First-principles data

## YScF6 (space group Fm-3m, #225)
r2SCAN shifted to the HSE06 gap results
absorption threshold for vertical transitions at α = 10 μm⁻¹: 9.85 eV
absorption coefficient at 589 nm from direct transitions: 0.00 per μm
ideal solar conversion efficiency of a 0.5 micron thick PV cell without phonon-assisted absorption: 0.0 %

## Sr6SnO8 (space group Fm-3m, #225)
r2SCAN shifted to the HSE06 gap results
absorption threshold for vertical transitions at α = 10 μm⁻¹: 5.64 eV
absorption coefficient at 589 nm from direct transitions: 0.00 per μm
ideal solar conversion efficiency of a 0.5 micron thick PV cell without phonon-assisted absorption: 0.0 %

## Rb2NaCrCl6 (space group Fm-3m, #225)
r2SCAN+U+rVV10 shifted to the HSE06 gap results
absorption threshold for vertical transitions at α = 10 μm⁻¹: 4.53 eV
absorption coefficient at 589 nm from direct transitions: 0.00 per μm
ideal solar conversion efficiency of a 0.5 micron thick PV cell without phonon-assisted absorption: 0.0 %

## Rb2LiUCl6 (space group Fm-3m, #225)
r2SCAN+U shifted to the HSE06 gap results
absorption threshold for vertical transitions at α = 10 μm⁻¹: 3.08 eV
absorption coefficient at 589 nm from direct transitions: 0.00 per μm
ideal solar conversion efficiency of a 0.5 micron thick PV cell without phonon-assisted absorption: 4.3 %

## Nd2Tc2O7 (space group Fd-3m, #227)
r2SCAN shifted to the HSE06 gap results
absorption threshold for vertical transitions at α = 10 μm⁻¹: 3.27 eV
absorption coefficient at 589 nm from direct transitions: 0.00 per μm
ideal solar conversion efficiency of a 0.5 micron thick PV cell without phonon-assisted absorption: 3.8 %

## In3PaF8 (space group Pm-3m, #221)
r2SCAN shifted to the HSE06 gap results
absorption threshold for vertical transitions at α = 10 μm⁻¹: 3.19 eV
absorption coefficient at 589 nm from direct transitions: 0.00 per μm
ideal solar conversion efficiency of a 0.5 micron thick PV cell without phonon-assisted absorption: 3.5 %

## Rb2LiNpCl6 (space group Fm-3m, #225)
r2SCAN+rVV10 shifted to the HSE06 gap results
absorption threshold for vertical transitions at α = 10 μm⁻¹: 4.91 eV
absorption coefficient at 589 nm from direct transitions: 0.00 per μm
ideal solar conversion efficiency of a 0.5 micron thick PV cell without phonon-assisted absorption: 0.1 %